1. K₂Se (111)/trigonal La₂O₃ (0001) junction: r2SCAN+rVV10 work of separation per unit area 0.258 J m⁻², shortest interatomic distance across the interface 2.69 Å, interface dipole (ID) -1.08 eV
2. Zr₂RuPt₃Si₄ (P-4m2), P = 10 GPa: DFT-r2SCAN average volume per atom 15.3 Å^3/atom
3. Cs3Pb2PaTe6 (C2/m): r2SCAN+rVV10 shifted to the HSE06 gap computed absorption threshold measured from the band-gap energy 0.23 eV, optical absorption edge at 10 μm⁻¹ (direct transitions only) 2.35 eV, direct absorption coefficient at 589 nm 0.13 per μm, photovoltaic efficiency limit of a 0.5 μm film from direct optical transitions 16.9 %
4. Zn₂(O₂)(SeO₄)₂ (P2₁/c): DFT-r2SCAN elastic stiffness constant C11 46.6 GPa, elastic stiffness constant C12 19.4 GPa, elastic stiffness constant C13 9.9 GPa, elastic stiffness constant C22 36.3 GPa, elastic stiffness constant C23 13.6 GPa, elastic stiffness constant C33 36.7 GPa
5. La0.238Nd0.762AlO3 (Pm-3m), random alloy: DFT-r2SCAN avg. NN spacing (La–O) 2.67 Å, avg. NN spacing (Nd–O) 2.66 Å
6. hexagonal Co₃N, uniaxially strained by +1.5% along [0001], zero transverse strain: MACE-MPA-0 (machine-learned potential) wavenumber of the lowest-lying optical phonon at the Brillouin zone centre (negative if imaginary) 106.6 cm-1
7. ZrCr₂(010) slab (Cmcm), top layer Cr, then 2 Zr: DFT-r2SCAN Δz of surface Cr (positive away from the slab center) 0.09 Å
8. Cd₃ZnSe₄ (R3m): DFT-PBEsol CBM effective mass 0.06 m₀
9. Mg₁₄CoAlO₁₆ (Pmmm): r2SCAN+U elastic stiffness constant C44 142 GPa, elastic stiffness constant C55 143 GPa, elastic stiffness constant C66 146 GPa
10. MgZn₄Te₅ (P3m1): DFT-HSE06 formation enthalpy -0.69 eV atom⁻¹
11. Hf₅Al₃N (10-10)/Ca₃WO₆ (010) stack: r2SCAN+rVV10 with HSE06 band edges (remark: this method failed a lab check: a barrier's change between two metals on one substrate) electron injection barrier 0.45 eV, hole injection barrier 4.17 eV
12. KNiPS₄ (P4₂/mnm): r2SCAN+rVV10 shear modulus G 7.9 GPa, tensile modulus 21.0 GPa, Poisson ratio 0.33, ρ 2.38 g/cm^3, bulk modulus of elasticity 18.8 GPa, universal elastic anisotropy index 5.9
13. ScPd₅P (P4/mmm): DFT-r2SCAN Drude plasma frequency 3.19 eV, root-mean-square Fermi velocity 4.90 ×10⁵ m/s, product of resistivity and mean free path 27.5 ×10⁻¹⁶ Ω m², plasma frequency along the direction where it is lowest 3.02 eV, ωp,max 3.52 eV, resistivity–mean free path product along the best axis 26.3 ×10⁻¹⁶ Ω m²
14. Rh₂Ni₂MgIn₃ (Fmmm): MACE-MPA-0 (machine-learned potential) speed of sound (shear waves, polycrystal) 2.190 km s⁻¹, Debye temperature ΘD from the average sound velocity 290.8 K
15. GaSiAsSe (P3m1): r2SCAN+rVV10 and r2SCAN longitudinal piezoelectric e constant maximised over direction 0.07 C m⁻², maximum d33 over all directions 1.7 pC/N, maximum shear piezoelectric coefficient d 4.3 pC/N, hydrostatic d coefficient magnitude 0.3 pC/N, largest longitudinal open-circuit electric field per unit uniaxial stress 20.6 mV m/N, highest thickness coupling coefficient k_t² 0.1 %
16. Bi₂Se₃ (P2₁/m): r2SCAN + SOC (remark: The undoped crystal's own electrons and holes change the coefficient by 10 μV/K or more up to 10¹⁹ per cm³ at 600 K and up to 10²⁰ at 900 K, and the second set's often at heavier doping and lower temperature too. Those values, of which some even have their sign reversed, hang on the gap, and on giving electrons and holes the same relaxation time. r2SCAN usually makes a gap too narrow. HSE06 gives these bands a gap of 0.62 eV) ratio of electrical conductivity to relaxation time along the highest-conductivity axis at 300 K without doping 0.00043 ×10¹⁸ per Ω m s, ratio of electrical conductivity to relaxation time along the highest-conductivity axis at 600 K without doping 0.12 ×10¹⁸ per Ω m s, ratio of electrical conductivity to relaxation time along the highest-conductivity axis at 900 K without doping 1.0 ×10¹⁸ per Ω m s, σ2/τ (undoped, 300 K) 0.00030 ×10¹⁸ per Ω m s, σ2/τ (undoped, 600 K) 0.064 ×10¹⁸ per Ω m s, σ2/τ (undoped, 900 K) 0.46 ×10¹⁸ per Ω m s